We ran DFT (r2SCAN) on monoclinic PmSmY2N4 in P2/m, No. 10 and found that its effective hole mass parallel to b is 0.48 mₑ, its hole effective mass at 4 degrees from the direction perpendicular to the bc plane is 0.51 mₑ and its m* of holes at 4° from the c-axis is 0.52 mₑ.
We ran r2SCAN+rVV10 on monoclinic Sr8RhAg2 in C2/m, No. 12 and found that its magnetization M is 0.1 Bohr magnetons per atom.
We ran hybrid DFT (HSE06) on CoGeS in P21/c and found that its calculated energy band gap is 0.4 eV.
We ran HSE06 + SOC on tetragonal Cu2MgSnTe4 in I-4, No. 82 and found that its Seebeck coefficient S of the undoped material at 300 K is -250 μV K⁻¹, its Seebeck coefficient S of the undoped material at 600 K is -142 μV K⁻¹ and its Seebeck coefficient S of the undoped material at 900 K is -84 μV K⁻¹.